## orthorhombic sodium metagallate (space group Pna2_1), Yb_Na center
r²SCAN with HSE06 band edges results
remark: further charges may be stable
PL FWHM (300 K, hole capture, initial charge +1): 0.52 eV

## KAuS5 (space group Ibam), P on S's site, site 16k at 0.21 0.18 0.11
r²SCAN with HSE06 band edges results
PL FWHM (300 K, hole capture, initial charge -1): 0.30 eV

## rhombohedral IGZO (space group R3m), As_O center, on the 3a site, fractional coordinates 0, 0, 0.36
r²SCAN with HSE06 band edges results
remark: further charges may be stable
PL FWHM (300 K, hole capture, initial charge -1): 0.49 eV

## KZn2(BO3)Cl2 (space group R32), B vacancy
r²SCAN with HSE06 band edges results
PL FWHM (300 K, hole capture, initial charge -2): 0.71 eV